DFT results

We ran r2SCAN+rVV10 on Bi3CuNd5 in P63/mcm and found that its E_hull is 19 meV per atom, its D(EF) is 0.85 per eV per atom, its bare linear specific-heat coefficient γb is 18.09 mJ/(mol K²), its crystallographic density Dx is 9.05 g/cm3, its net magnetisation without the 4f contribution is 0.93 μB per formula unit and its ΔHf (incl. SOC) is -0.840 eV per atom.

When CuRuLa2 in Amm2 is calculated with r2SCAN, the E_hull is 64 meV per atom, the cohesion energy is 4.71 eV per atom, the D(EF) is 0.67 per eV per atom, the bare linear specific-heat coefficient γb is 6.28 mJ/(mol K²) and the crystallographic density Dx is 7.72 g/cm3.

When PdRh2Si in P4/mmm is calculated with r2SCAN, the E_hull is 79 meV per atom, the cohesion energy is 5.41 eV per atom, the D(EF) is 0.72 per eV per atom, the bare linear specific-heat coefficient γb is 6.80 mJ/(mol K²) and the crystallographic density Dx is 10.42 g/cm3.

We ran r2SCAN on PtTiSc2N in P4/mmm and found that its E_hull is 105 meV per atom, its cohesion energy is 6.01 eV per atom, its D(EF) is 0.52 per eV per atom, its bare linear specific-heat coefficient γb is 6.15 mJ/(mol K²), its crystallographic density Dx is 7.45 g/cm3 and its ΔHf (incl. SOC) is -1.364 eV per atom.

We ran r2SCAN on InAgEu in Imm2 and found that its E_hull is 0.0 meV per atom, its cohesion energy is 2.96 eV per atom, its D(EF) is 0.72 per eV per atom, its bare linear specific-heat coefficient γb is 5.10 mJ/(mol K²) and its crystallographic density Dx is 7.93 g/cm3.

When InSc2C MAX phase is calculated with r2SCAN, the E_hull is 4 meV per atom, the cohesion energy is 5.20 eV per atom, the D(EF) is 0.26 per eV per atom, the bare linear specific-heat coefficient γb is 2.44 mJ/(mol K²) and the crystallographic density Dx is 4.85 g/cm3.

We ran r2SCAN on Y6Ni2Pd in Immm and found that its E_hull is 24 meV per atom, its cohesion energy is 4.60 eV per atom, its D(EF) is 0.83 per eV per atom, its bare linear specific-heat coefficient γb is 17.64 mJ/(mol K²) and its crystallographic density Dx is 5.77 g/cm3.

When PaEuP2 in R-3m is calculated with r2SCAN, the E_hull is 6 meV per atom, the cohesion energy is 5.34 eV per atom, the D(EF) is 0.87 per eV per atom, the bare linear specific-heat coefficient γb is 8.16 mJ/(mol K²), the crystallographic density Dx is 7.67 g/cm3 and the ΔHf (incl. SOC) is -1.539 eV per atom.

When ZnAgCuTi in F-43m is calculated with r2SCAN, the E_hull is 122 meV per atom, the cohesion energy is 3.27 eV per atom, the D(EF) is 0.44 per eV per atom, the bare linear specific-heat coefficient γb is 4.12 mJ/(mol K²) and the crystallographic density Dx is 8.08 g/cm3.

We ran r2SCAN on AuPd3Hf2 in P4mm and found that its E_hull is 0.0 meV per atom, its cohesion energy is 5.57 eV per atom, its D(EF) is 0.29 per eV per atom, its bare linear specific-heat coefficient γb is 4.08 mJ/(mol K²), its crystallographic density Dx is 14.07 g/cm3 and its ΔHf (incl. SOC) is -0.834 eV per atom.

When Ag2La5Si2 in Cmce is calculated with r2SCAN, the E_hull is 43 meV per atom, the cohesion energy is 4.33 eV per atom, the D(EF) is 1.00 per eV per atom, the bare linear specific-heat coefficient γb is 21.15 mJ/(mol K²) and the crystallographic density Dx is 6.19 g/cm3.

We ran r2SCAN+rVV10 on Sn3As4 in C2/m and found that its E_hull is 70 meV per atom, its cohesion energy is 3.25 eV per atom, its D(EF) is 0.31 per eV per atom, its bare linear specific-heat coefficient γb is 5.18 mJ/(mol K²), its crystallographic density Dx is 6.09 g/cm3 and its ΔHf (incl. SOC) is -0.011 eV per atom.

When Cu2Nb in P6/mmm is calculated with r2SCAN, the E_hull is 0.0 meV per atom, the cohesion energy is 4.76 eV per atom, the D(EF) is 0.25 per eV per atom, the bare linear specific-heat coefficient γb is 1.80 mJ/(mol K²) and the crystallographic density Dx is 9.02 g/cm3.

When C15 YFe2 in Fd-3m is calculated with r2SCAN, the E_hull is 56 meV per atom, the cohesion energy is 4.44 eV per atom, the D(EF) is 1.14 per eV per atom, the bare linear specific-heat coefficient γb is 8.04 mJ/(mol K²) and the crystallographic density Dx is 6.68 g/cm3.

When Ir2CoGe4 in C2/m is calculated with r2SCAN, the E_hull is 61 meV per atom, the cohesion energy is 5.12 eV per atom, the D(EF) is 0.46 per eV per atom, the bare linear specific-heat coefficient γb is 7.49 mJ/(mol K²), the crystallographic density Dx is 10.68 g/cm3 and the ΔHf (incl. SOC) is -0.186 eV per atom.

When V3Zr2Ge4 in P21/c is calculated with r2SCAN, the E_hull is 0.0 meV per atom, the cohesion energy is 5.22 eV per atom, the D(EF) is 0.49 per eV per atom, the bare linear specific-heat coefficient γb is 10.35 mJ/(mol K²) and the crystallographic density Dx is 7.27 g/cm3.